Calculated properties

r²SCAN+rVV10 run on MgPdSe (No. 216) finished: cell volume = 226.0 Å³, number of formula units Z = 4, volume per atom = 18.83 Å³
PBEsol run on HfMoC2 (No. 123) finished: cell volume (4 atoms) = 44.29 Å³, volume per atom = 11.07 Å³
r2SCAN run on CoNi2InB (No. 123) finished: cell volume = 58.15 Å³, number of formula units Z = 1
PBEsol run on SnGe2Te3 (Cm) finished: cell volume (12 atoms) = 332.1 Å³, volume per atom = 27.68 Å³
r2SCAN run on Mg3SnO (No. 221) finished: cell volume = 82.08 Å³, number of formula units Z = 1
r²SCAN+U run on YMnO2(BO3) (No. 158) finished: cell volume = 518.4 Å³, number of atoms in the cell = 48
r2SCAN run on HfRhCuSn (No. 216) finished: cell volume (16 atoms) = 263.7 Å³
r2SCAN run on HfNiSiAs (No. 129) finished: cell volume = 121.8 Å³, number of atoms in the cell = 8
WC run on Li2Ta2P3Cl3 (No. 38) finished: cell volume (Z = 2) = 358.9 Å³
r²SCAN+U run on CaV3O7 (No. 62) finished: cell volume = 573.8 Å³, number of atoms in the cell = 44
PBEsol run on ZnSc2S4 (No. 227) finished: cell volume = 1126 Å³, number of formula units Z = 8
GFN1-xTB (tight binding) run on Si2C3 (No. 160) finished: cell volume (hexagonal axes, Z = 6) = 312.9 Å³
PBE run on Pd2Ag3Cu2Ga (No. 47) finished: cell volume = 122.7 Å³, number of formula units Z = 1
SevenNet-0 (machine-learned potential) run on Zn2Si2P3Sb (C2) finished: cell volume = 339.4 Å³, number of atoms in the cell = 16
r2SCAN run on PbNb2O6 (Pbcn) finished: cell volume = 492.8 Å³, number of atoms in the cell = 36
r2SCAN run on Ta4AsP3 (No. 8) finished: cell volume = 258.0 Å³, number of formula units Z = 2